crystal & space group & method & result \\
\hline
AuAg$_{4}$Pt & #12 & r2SCAN & Ag–Ag nearest-neighbor distance 2.82 Å; nearest-neighbour bond length d(Pt–Au) 2.85 Å \\
trigonal Ga2InRbCl8 & P-3, No. 147 & r²SCAN+rVV10 & nearest-neighbour bond length d(Ga–Cl) 2.18 Å; nearest-neighbour bond length d(In–Cl) 3.15 Å; nearest-neighbour bond length d(Rb–Cl) 3.65 Å \\